Simulation summary

| crystal | symmetry | theory | volume of the conventional unit cell (9 atoms) [Å³] |
|---|---|---|---|
| CdLu2O2Br4 | P-3m1 | DFT-r2SCAN | 211.1 |